Simulation summary

Calculations on TaWTeSe3 [Pm] with r²SCAN+rVV10 yield a layer step in vacuum level of 0.33 eV, a layer thickness between outermost nuclei of 3.53 Å, a layer strain when freed of 0.0 %, a layer spacing in the crystal of 6.65 Å and a shortest contact between layers of 3.72 Å.